Task: estimate the PET-OMat-S (machine-learned potential) result for Co6PdPt3Ni4 (P1, No. 1).
Answer: modulus of rigidity (Hill average) 86.45 GPa, E_Hill 220.9 GPa, VRH Poisson's ratio 0.278, polycrystalline P-wave velocity 4.770 km s⁻¹, transverse elastic wave velocity in the polycrystal 2.646 km s⁻¹ and θD from elastic constants 380.2 K

Task: estimate the GGA-PBEsol result for VP (P-6m2, No. 187).
Answer: modulus of rigidity (Hill average) 117.5 GPa, E_Hill 291.6 GPa, C11 258.6 GPa, C12 101.5 GPa, C13 162.7 GPa and C33 398.6 GPa

Q: What does PET-OMat-S (machine-learned potential) give for CaLaAgSe3 (P21/m, No. 11)?
A: The modulus of rigidity (Hill average) is 23.73 GPa, the E_Hill is 60.75 GPa, the VRH Poisson's ratio is 0.280, the polycrystalline P-wave velocity is 3.770 km s⁻¹, the transverse elastic wave velocity in the polycrystal is 2.084 km s⁻¹ and the θD from elastic constants is 231.8 K.

Task: estimate the MACE-MPA-0 (machine-learned potential) result for Mn2Cr6Co (Immm, No. 71).
Answer: modulus of rigidity (Hill average) 91.07 GPa, E_Hill 223.2 GPa, largest normal-mode wavenumber at the simulation cell's Brillouin-zone center 259.8 cm⁻¹, VRH Poisson's ratio 0.225, polycrystalline P-wave velocity 5.794 km s⁻¹ and transverse elastic wave velocity in the polycrystal 3.451 km s⁻¹

Q: What does GGA-PBEsol give for In3Al3P2Sb4 (P3m1, No. 156)?
A: The modulus of rigidity (Hill average) is 26.40 GPa, the E_Hill is 68.17 GPa, the C11 is 91.90 GPa, the C12 is 39.79 GPa, the C13 is 28.73 GPa and the C33 is 111.3 GPa.

Q: What does SevenNet-0 (machine-learned potential) give for MgCu7S5Se3 (P3m1, No. 156)?
A: The modulus of rigidity (Hill average) is 12.82 GPa, the E_Hill is 36.33 GPa, the C11 is 90.42 GPa, the C12 is 65.89 GPa, the C13 is 59.47 GPa and the C33 is 105.7 GPa.

Q: What does PET-OMat-S (machine-learned potential) give for CoGa2Se4 (I-42m, No. 121)?
A: The modulus of rigidity (Hill average) is 22.32 GPa, the E_Hill is 56.28 GPa, the largest normal-mode wavenumber at the simulation cell's Brillouin-zone center is 265.0 cm⁻¹, the VRH Poisson's ratio is 0.261, the polycrystalline P-wave velocity is 3.731 km s⁻¹ and the transverse elastic wave velocity in the polycrystal is 2.122 km s⁻¹.

Task: estimate the PET-OMAD-S (machine-learned potential) result for Al6P2As3Sb (Pmm2).
Answer: modulus of rigidity (Hill average) 35.84 GPa, E_Hill 91.53 GPa, largest normal-mode wavenumber at the simulation cell's Brillouin-zone center 425.0 cm⁻¹, VRH Poisson's ratio 0.277, empirically predicted hardness HV 5.411 GPa and polycrystalline P-wave velocity 5.809 km s⁻¹

Task: estimate the MACE-MPA-0 (machine-learned potential) result for PdPt2NiSiGe (P3m1) (1 + 1 superlattice).
Answer: modulus of rigidity (Hill average) 44.61 GPa, E_Hill 121.9 GPa, C11 237.8 GPa, C12 151.8 GPa, C13 125.8 GPa and C33 153.0 GPa

Task: estimate the SevenNet-0 (machine-learned potential) result for PdNi5 (P-62m, No. 189).
Answer: modulus of rigidity (Hill average) 67.42 GPa, E_Hill 182.5 GPa, C11 292.2 GPa, C12 172.7 GPa, C13 143.8 GPa and C33 366.2 GPa

Q: What does r²SCAN give for InAl5PSb5 (P3m1) (on the lattice of InGa5PSb5)?
A: The modulus of rigidity (Hill average) is 31.37 GPa, the E_Hill is 80.18 GPa, the C11 is 105.3 GPa, the C12 is 39.53 GPa and the C13 is 33.06 GPa.

Q: What does MACE-MPA-0 (machine-learned potential) give for Ni6In5Sn (R32, No. 155)?
A: The modulus of rigidity (Hill average) is 24.35 GPa, the E_Hill is 66.68 GPa, the largest normal-mode wavenumber at the simulation cell's Brillouin-zone center is 200.6 cm⁻¹, the alloy formation enthalpy from the P63/mmc parent compounds NiSn and NiIn is -1.100 meV per atom, the VRH Poisson's ratio is 0.369 and the polycrystalline P-wave velocity is 3.826 km s⁻¹.